DFT results

## orthorhombic CuZn<sub>2</sub>GaSe<sub>4</sub> [Pmn2<sub>1</sub>]
r²SCAN+rVV10 results
net magnetic moment: 0.00 μB per formula unit

## hexagonal YNiSn [P-62m]
r²SCAN results
total spin moment: 0.00 μB/formula unit

## monoclinic Li<sub>2</sub>MgSiO<sub>4</sub> [P2<sub>1</sub>/c]
r²SCAN results
net magnetic moment: 0.00 μB/formula unit

## Cu2CoO2F [P-3m1]
r²SCAN results
remark: another spin order may be lower
total magnetic moment per formula unit: 3.99 μB

## ZrCrB4 [P6/mmm]
r²SCAN results
total spin moment: 2.08 μB/formula unit

## δ-LiAlO<sub>2</sub>
r²SCAN results
magnetic moment: 0.00 μB per formula unit

## trigonal VSn<sub>4</sub>S<sub>4</sub>Se<sub>6</sub> [P3m1]
HSE results
remark: another spin order may be lower
total spin moment per formula unit: 1.00 μB

## Ca2ScRuO6 [C2/m]
HSE results
remark: another spin order may be lower
net magnetic moment: 3.0 μB per formula unit